Simulation summary

Within r2SCANh, Ca7BiSi8Te8O48 (P312) is found to have a density of 4.87 g/cm³ and an energy above competing phases of 52 meV/atom. PtTl2 (#140) was studied in r2SCAN meta-GGA, where its density equals 14.80 g/cm³, its energy above competing phases equals 25 meV/atom, its cohesive energy equals 3.39 eV/atom and its states at Fermi level equals 0.363 per eV per atom. Within DFT (PBEsol), CaLi2Se2SnTe2 (#42) is found to have a density of 4.797 g/cm³, a mean distance to the nearest neighbour of 2.693 Å, a lattice constant a of 9.283 Å, a lattice constant b of 10.64 Å, a lattice constant c of 8.214 Å and a mean distance from the Ca site to its 8 nearest neighbours of 3.297 Å. Within HSE06 hybrid DFT, SrVAlS4 (P4/nbm) is found to have a density of 2.875 g/cm³, a mean distance to the nearest neighbour of 2.393 Å, a lattice constant a of 7.484 Å, a lattice constant c of 6.059 Å and a mean distance from the V site to its 4 nearest neighbours of 2.330 Å. Ca3Pb6ThTl2 (#164) was studied in r2SCAN+rVV10, where its density equals 9.01 g/cm³, its cohesive energy equals 3.36 eV/atom and its states at Fermi level equals 0.087 per eV per atom. SbTiZr2 (#123) was studied in r2SCAN meta-GGA, where its density equals 7.115 g/cm³, its mean distance to the nearest neighbour equals 2.989 Å, its lattice constant a equals 4.227 Å, its lattice constant c equals 4.598 Å and its mean distance from the Sb site to its 12 nearest neighbours equals 3.078 Å. In experiments on LiMnAlF6 (trigonal), the density is 3.45 g/cm³ (X-ray density). LiMnAlF6 (P-31c) was studied in r2SCAN+rVV10, where its density equals 3.60 g/cm³, its energy above competing phases equals -18 meV/atom and its cohesive energy equals 5.01 eV/atom. Within r2SCAN meta-GGA, Hf2O5Sr (#1) is found to have a density of 7.91 g/cm³, an energy above competing phases of 35 meV/atom and a cohesive energy of 7.26 eV/atom. GaIn4PSb4 (#160) was studied in DFT (PBEsol), where its density equals 5.523 g/cm³, its mean distance to the nearest neighbour equals 2.687 Å, its lattice constant a equals 4.461 Å, its lattice constant c equals 54.80 Å and its mean distance from the Ga site to its 4 nearest neighbours equals 2.689 Å. Within r2SCAN meta-GGA, perovskite InLaO3 is found to have a density of 7.12 g/cm³, an energy above competing phases of -31 meV/atom and a cohesive energy of 5.77 eV/atom. Ca2FeIrO6 double perovskite was studied in r2SCAN meta-GGA, where its density equals 6.23 g/cm³, its energy above competing phases equals 6 meV/atom and its cohesive energy equals 5.39 eV/atom. Within r2SCAN meta-GGA, AlCaNi3Zn (#10) is found to have a density of 5.79 g/cm³, an energy above competing phases of 43 meV/atom, a cohesive energy of 3.86 eV/atom and a states at Fermi level of 0.53 per eV per atom. Within HSE06 hybrid DFT, CaCd15O16 (#229) is found to have a density of 7.87 g/cm³ and an energy above competing phases of 0 meV/atom. BaCu2S2 (#164) was studied in r2SCAN+rVV10, where its density equals 5.52 g/cm³, its energy above competing phases equals 90 meV/atom and its cohesive energy equals 4.38 eV/atom. Within r2SCAN meta-GGA, ordered In0.5Al0.5N (#26) is found to have a density of 5.52 g/cm³, an energy above competing phases of 39 meV/atom and a cohesive energy of 4.72 eV/atom. AsHNiZr (#187) was studied in r2SCAN meta-GGA, where its density equals 7.67 g/cm³, its energy above competing phases equals 36 meV/atom and its states at Fermi level equals 0.06 per eV per atom. Within r2SCAN meta-GGA, Ga2MnSi3 (#65) is found to have a density of 4.32 g/cm³, an energy above competing phases of 64 meV/atom, a cohesive energy of 3.87 eV/atom and a states at Fermi level of 0.23 per eV per atom. N4O2Zr9 (#165) was studied in r2SCAN meta-GGA, where its density equals 6.97 g/cm³, its energy above competing phases equals 29 meV/atom, its cohesive energy equals 6.90 eV/atom and its states at Fermi level equals 0.37 per eV per atom. Within r2SCAN+rVV10, Cu3Nb2N3S (Pca21) is found to have a density of 6.49 g/cm³, an energy above competing phases of 90 meV/atom, a cohesive energy of 5.48 eV/atom and a states at Fermi level of 0.31 per eV per atom. Within r2SCAN meta-GGA, BaMg2(PO4)2 (R-3) is found to have a density of 3.97 g/cm³, an energy above competing phases of -12 meV/atom and a cohesive energy of 5.66 eV/atom. Within r2SCAN meta-GGA, Ga6Ta5V5 (#6) is found to have a density of 10.8 g/cm³. In the lab, NSc (Fm-3m) shows a density of 4.21 g/cm³ (cubic, theoretical (fully dense) density) and a cohesive energy of 6.7 eV per atom (rock-salt). rock-salt NSc (#225) was studied in r2SCAN meta-GGA, where its density equals 4.30 g/cm³, its energy above competing phases equals -280 meV/atom and its cohesive energy equals 6.59 eV/atom. Within DFT (PBEsol), Hg2TiV4W8 (#12) is found to have a density of 14.86 g/cm³, an energy above competing phases of 20 meV/atom and a states at Fermi level of 0.51 per eV per atom. Within r2SCAN+rVV10, amorphous Zr46La24Hf21Al9 oxide (remark: a learned potential made the glass) is found to have a density of 6.205 g/cm³, a Young's modulus of 111.469 GPa, a mean coordination of the cations of 6.248, a mean bond length of 2.197 Å and a formation energy of -3.667 eV/atom.